Simulation summary

Compound & Space group & Theory & Average volume per atom [Å³ per atom] \\
\hline
TiBe12 & I4/mmm & r²SCAN & 9 \\